Computed values

1. Al2FeS4 (I-42m): DFT (r2SCAN) minimum aluminum–sulfur bond distance d_min 2.27 Å, minimum iron–sulfur bond distance d_min 2.33 Å
2. Ag2Ba3Ge3 (Cmcm): DFT (r2SCAN) minimum Ge–Ge interatomic distance 2.42 Å, minimum silver–germanium bond distance d_min 2.72 Å, minimum barium–silver bond distance d_min 3.41 Å, minimum barium–germanium bond distance d_min 3.42 Å
3. SnZn2Rh5Y2 (P4/mbm): DFT (r2SCAN) minimum rhodium–zinc bond distance d_min 2.47 Å, minimum yttrium–zinc bond distance d_min 2.76 Å, minimum rhodium–tin bond distance d_min 2.77 Å
4. Y4InS2 (Cmcm): r²SCAN+rVV10 minimum yttrium–sulfur bond distance d_min 2.69 Å, minimum yttrium–indium bond distance d_min 3.08 Å